r2SCAN meta-GGA run on TiNiAu2 (space group Pmmn) finished: field gradient Vzz (Ti) = -1.34 ×10²¹ V/m², field gradient's asymmetry (Ti) = 0.68, quadrupole coupling size (Ti) = 8.00 MHz, highest NQR line (Ti) = 1.63 MHz, field gradient Vzz (Ni) = 3.44 ×10²¹ V/m², field gradient's asymmetry (Ni) = 0.52
r2SCAN meta-GGA run on Ca6ZnGa3 (space group P21/m) finished: field gradient Vzz (Zn) = 3.15 ×10²¹ V/m², field gradient's asymmetry (Zn) = 0.42, quadrupole coupling size (Zn) = 9.29 MHz, highest NQR line (Zn) = 2.70 MHz
r2SCAN meta-GGA run on Mg2FeCo3 (space group R-3m) finished: field gradient Vzz (Mg) = 0.04 ×10²¹ V/m², field gradient's asymmetry (Mg) = 0.00, quadrupole coupling size (Mg) = 0.201 MHz, highest NQR line (Mg) = 0.060 MHz, field gradient Vzz (Fe) = -9.01 ×10²¹ V/m², field gradient's asymmetry (Fe) = 0.00
r²SCAN+rVV10 run on Fr2CeAg2Te4 (space group C2/m) finished: field gradient Vzz (Fr) = -13.7 ×10²¹ V/m², field gradient's asymmetry (Fr) = 0.10, field gradient Vzz (Ag) = -1.20 ×10²¹ V/m², field gradient's asymmetry (Ag) = 0.24
r2SCAN meta-GGA run on Sr2Pt3AuSi4 (space group P-4m2) finished: field gradient Vzz (Sr) = 1.96 ×10²¹ V/m², field gradient's asymmetry (Sr) = 0.41, quadrupole coupling size (Sr) = 14.4 MHz, highest NQR line (Sr) = 2.37 MHz
r2SCAN meta-GGA run on HfRhPtCu (space group Pmmm) finished: field gradient Vzz (Rh) = -9.82 ×10²¹ V/m², field gradient's asymmetry (Rh) = 0.69
r2SCAN meta-GGA run on YCo2As2 (space group I4/mmm) finished: field gradient Vzz (As) = 13.4 ×10²¹ V/m², field gradient's asymmetry (As) = 0.00, quadrupole coupling size (As) = 100 MHz, highest NQR line (As) = 50.2 MHz
r2SCAN meta-GGA run on Ti6Ni7Zn16 (space group Fm-3m) finished: field gradient Vzz (Ti) = 3.27 ×10²¹ V/m², field gradient's asymmetry (Ti) = 0.00, quadrupole coupling size (Ti) = 19.5 MHz, highest NQR line (Ti) = 4.19 MHz